DFT results

potassium hexafluorobismuthate (space group P4_2/mcm, #132) by DFT-PBE -> volume of the unit cell 307.4 Å³, number of atoms in the cell 16
Pd6Au5Bi (space group Immm, #71) by DFT (r2SCAN) -> unit cell volume 402.7 Å³, number of formula units Z 2
BaRu2P2 (space group I4/mmm, #139) by DFT (r2SCAN) -> cell volume V (Z = 2) 199.2 Å³, volume per atom 19.92 Å³
Sr3LaFe4C4 (space group I4mm, #107) by HISS -> volume of the unit cell 426.0 Å³, number of atoms in the cell 24
Rh4CuAl5 (space group P4/mmm, #123) by DFT (r2SCAN) -> cell volume V (10 atoms) 131.6 Å³
Hf14Zr2C9 (space group R-3m, #166) by DFT (r2SCAN) -> cell volume V (hexagonal axes, 75 atoms) 1192 Å³
alpha-Zn3P2 (space group P42/nmc) by PET-OMATPES (a learned potential that was trained on r²SCAN), at its own relaxed structure and not DFT's -> volume of the unit cell (40 atoms) 731.2 Å³
Al2Si4Se11 (space group P-1, #2) by r²SCAN+D3(BJ) -> cell volume V (Z = 1) 467.8 Å³, volume per atom 27.52 Å³
NiPt3O8 (space group P-3m1, #164) by vdW-DF-C09 -> unit cell volume (12 atoms) 129.8 Å³, volume per atom 10.82 Å³
ordered VSe0.5S0.5 (space group Pmc2_1, #26) by DFT-PBEsol -> cell volume V 113.3 Å³, number of atoms in the cell 8
BaCaH2O2At2 (space group Cm, #8) by BEEF-vdW -> volume of the conventional unit cell (16 atoms) 433.1 Å³, volume per atom 27.07 Å³
Ba3B16O8 (space group C2, #5) by DFT (r2SCAN) -> unit cell volume 547.0 Å³, number of formula units Z 2, volume per atom 10.13 Å³
Ta2V6Fe4Ru12ZnGe7 (space group F-43m, #216) by DFT (r2SCAN) -> volume of the conventional unit cell (128 atoms) 1715 Å³, volume per atom 13.40 Å³
SiTi (space group I-4m2, #119) by DFT-PBE -> unit cell volume 64.00 Å³, number of atoms in the cell 4, volume per atom 16.00 Å³
TaW2CN2 (space group Cm) by BEEF-vdW -> cell volume V 127.6 Å³, number of atoms in the cell 12
K2CaTa2O7 (space group I4/mmm) by DFT (r2SCAN) -> cell volume (24 atoms) 339.4 Å³
Ti2FeCo (space group P4/mmm, #123) by EAM (force field) -> volume of the conventional unit cell (Z = 1) 56.44 Å³
Pd7In (space group I4/mmm, #139) by MACE-MPA-0 (machine-learned potential) -> cell volume 256.2 Å³, number of atoms in the cell 16, volume per atom 16.01 Å³
HfNbV4 (space group R-3m, #166) by DFT-PBE -> unit cell volume (hexagonal axes, Z = 6) 567.8 Å³
Rb2TeS2 (space group Cmc21) by hybrid DFT (HSE06) -> volume of the unit cell 671.8 Å³, number of atoms in the cell 20
PtAl (space group P4/mmm, #123) by MACE-MPA-0 (machine-learned potential) -> unit cell volume 29.48 Å³, number of atoms in the cell 2
monoclinic rubidium tantalate by DFT (r2SCAN) -> unit cell volume (40 atoms) 666.4 Å³, volume per atom 16.66 Å³
Ni3RhPt3 (space group R-3) by DFT (r2SCAN) -> unit cell volume (hexagonal axes, Z = 6) 559.0 Å³
wurtzite zinc sulfide (space group P6_3mc, #186) by revPBE+D3(BJ) -> cell volume V (Z = 2) 78.88 Å³, volume per atom 19.72 Å³